Computed values

crystal & functional & result \\
\hline
cubic MgAl$_2$O$_4$(100)/tetragonal CaHI(001) & r2SCAN+rVV10 & minimum atom–atom distance between film and substrate 2.54 Å \\
3C-Ag(111)/orthorhombic MgGeN$_2$(010) & r2SCAN+rVV10 & minimum atom–atom distance between film and substrate 2.34 Å; interfacial dipole energy 0.242 eV \\
Im-3m V(110) on F-43m NbRuSb(110) & r2SCAN+rVV10 & minimum atom–atom distance between film and substrate 2.54 Å; interfacial dipole energy 0.682 eV \\
R-3m Bi2GeTe4(0001) on Fd-3m Si(111), fit 3 & r2SCAN+rVV10 & minimum atom–atom distance between film and substrate 2.61 Å \\
hexagonal HfB$_2$(10$\bar{1}$1)/high-temperature hexagonal BaAl$_2$O$_4$(0001) & r2SCAN+rVV10 & minimum atom–atom distance between film and substrate 2.09 Å; interfacial dipole energy 0.919 eV \\
rhombohedral Bi(01$\bar{1}$2)/tetragonal CsAuCl$_3$(001) & r2SCAN+rVV10 & minimum atom–atom distance between film and substrate 3.45 Å; interfacial dipole energy -0.11 eV \\
cubic CoAl(110)/orthorhombic Na$_2$S$_5$(110) & r2SCAN+rVV10 & minimum atom–atom distance between film and substrate 2.07 Å; interfacial dipole energy 1.28 eV \\
cubic ScPt$_3$(100)/tetragonal BiOI(001) & r2SCAN+rVV10 & minimum atom–atom distance between film and substrate 2.63 Å \\